Computed values

At the DFT (r2SCAN) level, Zr₅GeTa₂C₂ (#139) (remark: doubtful: the cell and its end members may not have kept one structure) shows an enthalpy of mixing ΔH_mix from the Pm3̄m end members Zr₃TaC and Ge₃TaC of -69.77 meV/atom.